Computed values

When HfTa₄C₅ (space group R3̄m) is calculated with PET-OMAD-S (machine-learned potential), the conventional cell volume (hexagonal axes, Z = 3) is 334.8 Å³. When CuGaS₂ (space group R3̄m) is calculated with r²SCAN, the unit cell volume (hexagonal axes, 12 atoms) is 187.4 Å³.